First-principles data

Crystal  Symmetry  Method  Remark  Result
AgInSiSe4  I-4  r2SCAN and r2SCAN+rVV10  signs depend on the cell's orientation  EO coefficient r41 -3.97 pm/V; EO coefficient r63 -3.74 pm/V; EO coefficient r13 2.05 pm/V; EO coefficient r51 1.97 pm/V
Ba2TiPoO6  No. 225  r²SCAN  -  electron DOS effective mass 4.4 m_0; CB effective density of states at 300 K 2.3e+20 per cm³; energy separation to the next conduction band 0.10 eV; effective hole mass 0.43 m_0; hole density-of-states effective mass 1.1 m_0; 300 K effective density of valence-band states NV 2.8e+19 per cm³